First-principles data

With r2SCAN meta-GGA, we obtain for Ba3InPu2O9 (P-3m1) a net spin moment of 0.5 μB per atom.
Calculations on silicon on the gallium site in Ca3 Ga1 Ir2 (R-3c) (1 out of 4) with HSE06 hybrid DFT yield a substitutional energy of -0.6 eV.
Calculations on C8H12CdN6S4 (P2_1/c) with r2SCAN+rVV10 yield an energy separation between the two highest valence bands of 0.00 eV.
Calculations on praseodymium nitride (100) covered by yttrium nitride (100) with r2SCAN+rVV10 yield a work of separation (WoS) of 0.671 J/m^2, a shortest nearest-neighbor distance across the interface of 2.57 Å and an interface dipole of 0.0697 eV.
Calculations on ordered Hf1.5Zr0.5Rh (P4/mmm) with r2SCAN meta-GGA yield a ρλ along the c-axis of 22.38 10⁻¹⁶ Ω m².
Calculations on manganese(II) perrhenate (C2/m) with r2SCAN+U+rVV10 yield an in-plane me* of 2.2 mₑ, an electron effective mass mn* (density of states) of 3.4 mₑ, an effective density of states in the conduction band at 300 K of 1.6e+20 cm^-3, a gap to the next-higher conduction band in the same spin channel of 0.04 eV, a hole effective mass of 4.9 mₑ and an in-plane hole effective mass m*h,∥ of 3.6 mₑ.
With r2SCAN+U+rVV10, we obtain for Rb2Mo2O5(C2O4)2·2H2O (P2_1/c) an electric field gradient (EFG) Vzz at rubidium nuclei of 1.94 ×10²¹ V/m², an EFG asymmetry parameter η at the Rb site of 0.74, a magnitude of the Rb quadrupole coupling constant of 6.25 MHz, a highest ν_NQR(Rb) of 3.40 MHz, an electric field gradient (EFG) Vzz at molybdenum nuclei of -10.2 ×10²¹ V/m² and an EFG asymmetry parameter η at the Mo site of 0.69.
With r2SCAN+rVV10, we obtain for Au1 Te4 V1 (C2/m) a first-neighbor distance r(Au–Te) of 2.66 Å and a first-neighbor distance r(V–Te) of 2.75 Å.
Calculations on Bi1 Sb1 Se3 (Pnma) (absolute temperature 300 K) with r2SCAN+rVV10 yield a cubic force at classical thermal amplitudes (% of harmonic) of 20, a percent of heat-carrying phonon scattering due to four-phonon processes of 7 and a wave-like tunneling share of κL in percent of 16.
With r2SCAN meta-GGA, we obtain for Ir1 Ni8 Sc3 (R3m) a theoretical electronic band gap Eg with SOC included of 0.00 eV.
With r2SCAN meta-GGA, we obtain for Al1 B1 Ga3 Sb5 (R3m) a V/N of 27 Å³/atom.
Calculations on Sr2TmTaO6 (Imm2) with r2SCAN meta-GGA (remark: 4f levels left out) yield a theoretical energy band gap of 4.1 eV.
Calculations on Sc2 Sn1 Te4 (Cmmm) with GGA-PBEsol yield a V/N of 28 Å³/atom.
Calculations on Hg1 S6 Se1 Zn6 (R3m) with GGA-PBEsol yield a minimum optical phonon frequency ω_min at the Γ point (imaginary modes negative) of 23.83 cm⁻¹.
With r2SCAN meta-GGA, we obtain for C6 Ge5 W1 (C222) (under 6 GPa pressure) a D(E) averaged from about 0.4 eV below to about 0.4 eV above EF of 0.307 states/eV per atom.
With N12, we obtain for Cd1 Hg5 S2 Te4 (P3m1) a B0 of 40 GPa.
Calculations on As1 F6 I2 (C2/m) with r2SCAN+rVV10 yield a magnitude of the I quadrupole coupling constant of 2006 MHz and a highest ν_NQR(I) of 551 MHz.
Calculations on Co1 Ir1 Ni1 (Imm2) with r2SCAN meta-GGA yield a N(EF) including spin-orbit coupling of 0.97 per eV per atom and a spin-orbit-corrected cohesive energy E_coh of 5.16 eV atom⁻¹.
With r2SCAN+rVV10, we obtain for As1 Bi3 (Pmm2) a mean Bader effective charge QB of Bi of 0.18 e and a mean Bader effective charge QB of As of -0.54 e.
With r2SCAN meta-GGA, we obtain for Cu1 Fe2 Ga1 (I4/mmm) a maximum ρλ over the transport axes of 10.8 ×10⁻¹⁶ Ω m² and a degree of transport spin polarisation of 61 %.
Calculations on Ca2Y2In3 (R-3m) with r2SCAN meta-GGA yield a volume-specific absorption cross-section σ_abs/V of a small sphere in H₂O (400–700 nm) of 20 μm²/μm³ and a volume-specific absorption cross-section σ_abs/V of a small sphere in H₂O (700–1350 nm) of 5.9 μm²/μm³.
With r2SCAN meta-GGA, we obtain for europium orthovanadate (I4_1/amd) a spin magnetic moment of Eu of 5.93 Bohr magnetons.
With r2SCAN + spin-orbit coupling, we obtain for conduction electrons in Br6 In2 Zr1 (P4/mnc) a max. power factor/τ (T = 300 K) of 9.5 ×10¹⁰ W/(m K² s), a max. power factor/τ (T = 600 K) of 19 ×10¹⁰ W/(m K² s) and a max. power factor/τ (T = 900 K) of 22 ×10¹⁰ W/(m K² s).
Calculations on cesium tetrafluoroarsenate(III) (C2) with HSEsol+SOC yield a theoretical energy band gap of 6.2 eV.